Fe5Co2Pd (space group R3m) by hybrid DFT (HSE06) → unit cell volume (hexagonal axes, Z = 3) 303.9 Å³
Ce8Pt2HfO20 (space group C2) by r2SCAN+U → unit cell volume 821.5 Å³, number of atoms in the cell 62